DFT results

DFT-r2SCAN predicts that intermetallic Y2PdPtGa4 (Amm2, #38) (remark: metallic, and in good metals electrons carry most of the heat) has a ratio of bulk to shear moduli (K/G) of 1.94, a P-wave velocity V_P of 4.69 km/s, a transverse speed of sound of 2.59 km/s, an average elastic wave velocity v_m of 2.89 km/s, a Debye temperature T_D of 327 K and a minimum lattice thermal conductivity of 0.79 W/(m·K).